1. Fe-Co compound FeCo (No. 166): rMS-RPBEl magnetic moment 4.39 μB per formula unit
2. CsTiCl4 (Amm2): r²SCAN+U+rVV10 magnetic moment 0.00 μB per formula unit
3. Fe-Ni-Pt compound FeNi2Pt (No. 47): DFT-r2SCAN (remark: another spin order may be lower) magnetic moment 4.87 μB per formula unit
4. ZrTaS4 (zirconium tantalum sulfide) (No. 10): r²SCAN+D4 magnetic moment 0.00 μB per formula unit
5. CuVO3 (copper vanadium oxide) (No. 204): DFT-r2SCAN magnetic moment 0.00 μB per formula unit
6. monoclinic WO2: PBE0 magnetic moment 0.00 μB per formula unit
7. Mg3GaV4P16O48 (No. 3): r²SCAN+U (remark: the magnetic order is undecided) magnetic moment 1.00 μB per formula unit
8. Mo2HfVN4 (molybdenum hafnium vanadium nitride) (No. 160): DFT-r2SCAN (remark: another spin order may be lower) magnetic moment 0.84 μB per formula unit
9. Cs2Ru3Rh3P5 (cesium ruthenium rhodium phosphide) (No. 44): r²SCAN+rVV10 magnetic moment 0.00 μB per formula unit
10. Mn7As3 (manganese arsenide) (No. 129): r²SCAN+rVV10 magnetic moment 3.08 μB per formula unit
11. Hf3N2 (hafnium nitride) (No. 186): r²SCAN+rVV10 magnetic moment 0.00 μB per formula unit
12. Mn-Al compound MnAl2 (No. 123): WC (remark: other calculations of this phase find no net moment) magnetic moment 1.27 μB per formula unit